Computed values

GGA-PBEsol run on Hf3TiC2N2 (No. 65) finished: unit cell volume = 181.4 Å³, number of formula units Z = 2
r2SCAN meta-GGA run on half-Heusler TiNiSn finished: unit cell volume (12 atoms) = 206.2 Å³, volume per atom = 17.19 Å³
GGA-PBEsol run on Li2CdSiTe4 (I-42m) finished: unit cell volume (Z = 2) = 475.3 Å³, volume per atom = 29.71 Å³
r2SCAN meta-GGA run on La2Ni3Si (P63/mmc) finished: unit cell volume = 204.7 Å³, number of atoms in the cell = 12
r2SCAN+U run on Y2HgMn4Te4O24 (P21/m) finished: unit cell volume = 883.4 Å³, number of atoms in the cell = 70
SevenNet-0 (machine-learned potential) run on GeZnSn2O6 (R3) (remark: doubtful: it relaxed to a cell whose proportions differ from the given one's by over 8%) finished: unit cell volume (hexagonal axes) = 522.3 Å³, number of formula units Z = 3
GGA-PBEsol run on BaZn2PAs (P3m1) finished: unit cell volume (Z = 1) = 111.9 Å³
r2SCAN meta-GGA run on In6AlP5Sb2 (No. 160) finished: unit cell volume (hexagonal axes, 42 atoms) = 1153 Å³
r2SCAN+rVV10 run on K6AuCl5 (No. 12) finished: unit cell volume (Z = 2) = 747.8 Å³
GGA-PBEsol run on K2ZrWO6 (No. 123) finished: unit cell volume = 131.8 Å³, number of formula units Z = 1
SevenNet-l3i5 (machine-learned potential) run on CoAgCu6 (No. 10) finished: unit cell volume (8 atoms) = 100.4 Å³
GGA-PBEsol run on La2Cu2CSi2 (No. 12) finished: unit cell volume = 244.3 Å³, number of formula units Z = 2, volume per atom = 17.45 Å³
r2SCAN+rVV10 run on KBr2Cl (No. 129) finished: unit cell volume = 278.6 Å³, number of atoms in the cell = 8
GFN1-xTB (tight binding) run on NiAs-type AlP finished: unit cell volume = 70.22 Å³, number of atoms in the cell = 4, volume per atom = 17.55 Å³
r2SCAN meta-GGA run on HfZrSnC (No. 186) finished: unit cell volume = 141.6 Å³, number of atoms in the cell = 8
DFT-LDA run on SrCl2 (No. 164) finished: unit cell volume (Z = 1) = 86.80 Å³, volume per atom = 28.93 Å³